| compound | space group | method | result |
|---|---|---|---|
| SnLiRbSe3 | P21/m | r2SCAN+rVV10 | b-axis electron effective mass 0.22 m0; electron effective mass m_e* at 3° to [101] 0.30 m0; [10−1]-direction electron mass 0.38 m0 |
| C12H18Cl4N4Zn | P-1 | r2SCAN+rVV10 | electron effective mass m_e* at 20° to [1−10] 5.2 m0; conduction-band effective mass at 22° from the a axis 8.2 m0 |
| Cu2Y2O5 | C2/m | r2SCAN meta-GGA | b-axis electron effective mass 1.7 m0; m_e* at 10° from the ab-plane normal 13 m0; conduction-band effective mass at 10° from the a axis 34 m0 |
| ordered CsI0.25Cl0.75 | Cmmm | r2SCAN+rVV10 | effective mass of electrons along the crystallographic a axis 0.40 m0; b-axis electron effective mass 0.40 m0; m_e* along c 0.41 m0 |
| FePO4 | Pna21 | r2SCAN+U | b-axis electron effective mass 26 m0; effective mass of electrons along the crystallographic a axis 31 m0 |
| CuPdBr4 | C2/m | r2SCAN+rVV10 | electron effective mass m_e* at 8° to [101] 3.8 m0; b-axis electron effective mass 5.8 m0 |
| UHg2Cs2Cl6 | C2/m | r2SCAN+rVV10 | electron effective mass m_e* at 9° to [101] 25 m0 |
| Sr3MoO6 | P21/c | r2SCAN meta-GGA | b-axis electron effective mass 0.95 m0; conduction-band effective mass at 10° from the a axis 1.1 m0; m_e* at 10° from the ab-plane normal 2.1 m0 |
| C28H28N2O4 | P-1 | r2SCAN+rVV10 | electron effective mass m_e* at 10° to [101] 3.8 m0; conduction-band effective mass at 13° from the a axis 13 m0; m_e* at 8° from the (010) plane normal 34 m0 |
| In10PdS10 | Pbam | r2SCAN+rVV10 | m_e* along c 0.082 m0; b-axis electron effective mass 0.28 m0; effective mass of electrons along the crystallographic a axis 0.41 m0 |
| InPd2Hf2Sb | I-42d | r2SCAN meta-GGA | electron effective mass in the ab plane 0.53 m0; m_e* along c 0.61 m0 |
| Na2MgNpSe4 | P2/m | r2SCAN meta-GGA | b-axis electron effective mass 3.5 m0; m_e* (2° from [001]) 13 m0 |
| C3H16Cd2N2O14S3 | P-1 | r2SCAN+rVV10 | electron effective mass m_e* at 14° to [110] 0.60 m0; electron effective mass m_e* at 18° to [1−10] 0.68 m0; m_e* at 7° from the ab-plane normal 1.5 m0 |
| TlH2PO4 | P21/c | r2SCAN meta-GGA | b-axis electron effective mass 0.48 m0; effective mass of electrons along the crystallographic a axis 1.0 m0 |
| IrK3Cl6 | P21/c | r2SCAN+rVV10 | m_e* (3° from [001]) 1.5 m0; b-axis electron effective mass 1.9 m0; CB effective mass m_e* at 3° from the a* direction 4.7 m0 |
| Pr2NCl3 | Ibam | r2SCAN meta-GGA | effective mass of electrons along the crystallographic a axis 0.56 m0; m_e* along c 2.4 m0; b-axis electron effective mass 2.6 m0 |
| Er2Tl3SbS6 | C2/m | r2SCAN+rVV10 | electron effective mass m_e* at 6° to [10−1] 0.16 m0; [101]-direction electron mass 0.40 m0; b-axis electron effective mass 0.43 m0 |
| W2VMnLi4O12 | P1 | r2SCAN+U | electron effective mass m_e* at 20° to [110] 0.55 m0; electron effective mass m_e* at 23° to [1−10] 0.65 m0 |
| C14H10S5 | P-1 | r2SCAN+rVV10 | CB effective mass m_e* at 4° from the a* direction 1.0 m0; effective mass of electrons at an angle of 2° to the crystallographic b axis 3.0 m0; electron effective mass perpendicular to the ab plane 38 m0 |
| C13H15ClN2O6 | P21 | r2SCAN+rVV10 | b-axis electron effective mass 2.2 m0; effective mass of electrons along the crystallographic a axis 4.5 m0 |
| C14H18 | P21/c | r2SCAN+rVV10 | conduction-band effective mass at 16° from the a axis 1.1 m0; b-axis electron effective mass 2.0 m0; m_e* at 16° from the ab-plane normal 2.3 m0 |
| C16H16CuN4O8 | P-1 | r2SCAN+rVV10 | m_e* along c 22 m0 |
| OsC3O3I2 | C2/m | r2SCAN+rVV10 | b-axis electron effective mass 2.0 m0; conduction-band effective mass at 3° from the a axis 4.2 m0; m_e* at 3° from the ab-plane normal 11 m0 |
| ordered LiI0.25Br0.25Cl0.5 | Pmn21 | r2SCAN+rVV10 | m_e* along c 0.43 m0; b-axis electron effective mass 0.44 m0; effective mass of electrons along the crystallographic a axis 0.49 m0 |